Compound, Space group, Theory, Remark, Result
Co2Ge3Te3, R-3, r2SCAN+rVV10, -, "unit cell volume (hexagonal axes, 48 atoms) 984.5 Å³"
LuTaN2O, Ima2, MACE-MPA-0 (machine-learned potential), doubtful, unit cell volume (20 atoms) 247.8 Å³